DFT results

Sr2Ir4GeAs3 (P-4m2); r2SCAN meta-GGA; unscreened Drude plasma energy 3.56 eV; smallest principal Drude plasma energy ħω_p 1.90 eV; lowest volume plasmon energy E$_p$ 17.25 eV; quasi-static Q$_{LSPR}$ (−ε$_1$/ε$_2$) at 633 nm 0.24; solar energy absorption of an opaque layer 44 %; VLT (10 nm film) 36 %
C$_{12}$H$_9$N$_2$O$_5$PV (#11); r²SCAN+rVV10; density-of-states mass of conduction electrons 2.3 m_0; effective density of states for electrons at T = 300 K 9e+19 cm^-3; separation between the lowest conduction band and the next one of the same spin 0.07 eV; hole eff. mass 18 m_0; hole DOS mass m$_{dh}$ 11 m_0; effective DOS N$_v$ (T = 300 K) 8.9e+20 cm^-3